Calculated properties

According to r2SCAN+rVV10, K5InI6 (C2/m) has a number of electrons in occupied 3p states per K atom of 6.0, a mean energy of the filled potassium 3p states measured from the valence band edge of -13.27 eV, a number of electrons in occupied 5s states per In atom of 2.0, a mean energy of the filled indium 5s states measured from the valence band edge of -2.47 eV, a number of electrons in occupied 5p states per In atom of 1.0 and a number of electrons in occupied 5p states per I atom of 5.7.
According to HSE06+SOC, holes in Sr6GaN5 (P63/mcm) has a Seebeck coefficient at 600 K and a carrier concentration of 1e+18 cm⁻³ of 726 μV/K, a Seebeck coefficient at 600 K and a carrier concentration of 1e+19 cm⁻³ of 528 μV/K, a Seebeck coefficient at 600 K and a carrier concentration of 1e+20 cm⁻³ of 332 μV/K and a Seebeck coefficient at 600 K and a carrier concentration of 1e+21 cm⁻³ of 154 μV/K.